Calculated properties

## CaAg2SiS3Se [P1, triclinic]
PET-OMAD-S (machine-learned potential) results
bulk modulus: 46 GPa

## FeS6F2 [P-1, triclinic], AFM, alternating (010) planes
MS0 results
remark: doubtful: it includes the strain energy of another functional's geometry
energy relative to the ferromagnetic start: 2.00 meV per Fe atom

## Ba2Cu5Al5 [Amm2]
DFT-r2SCAN results
mean Bader charge (Ba): 1.17 e
mean Bader charge (Cu): -1.33 e
mean Bader charge (Al): 0.86 e

## GaBNP [Pmc21], -2.4% uniaxial strain along [100]
evGW0@r2SCAN results
calculated smallest direct gap: 1.639 eV

## LaRu2Ga2C [P4/mmm, tetragonal]
DFT-r2SCAN results
bulk modulus: 159 GPa

## Ba2TaOS3 [Immm, orthorhombic]
DFT-r2SCAN results
permittivity at 633 nm (ε1): 5.5
permittivity at 633 nm (ε2): 0.31

## YSc3 [Cmcm, orthorhombic]
DFT-r2SCAN results
field gradient Vzz (Y): 1.95 ×10²¹ V/m²
field gradient's asymmetry (Y): 0.32

## Sc6Sn2O [Fm-3m, cubic]
DFT-PBEsol results
bulk modulus: 88 GPa

## LiAg2RhBr6 [R3, rhombohedral]
r2SCAN+rVV10 shifted to the HSE06 gap results
refractive index at long wavelengths: 2.28
electronic permittivity: 5.21
refractive index at 589 nm: 2.57
birefringence at long wavelengths: 0.024
birefringence at 589 nm: 0.067
onset of direct absorption at 1 per μm: 2.33 eV

## VMn2C [Pnma, orthorhombic], j: 1.05, double counting: fixed, bands: r2scan, kelvin: 600
r2SCAN+DMFT at 600 K with J = 1.05 eV and a fixed double counting results
magnetic ions' share of the states at the poorer edge of the gap by DMFT, taken as 0 if there is no gap or a wide band sets it: 0.00 %

## P-6m2 MoP(10-10) on I-4 ZnGa2S4(100)
r2SCAN+rVV10 results
remark: this method failed a lab check: work of separation
work of separation: 0.395 J/m²

## Ag2HgGeSe2Te2 [Fmm2], +3% uniaxial strain along [100], other dimensions held
DFT (LDA) results
energy relative to the unstrained cell: 5.490 meV/atom
uniaxial stress, positive in tension: 2.056 GPa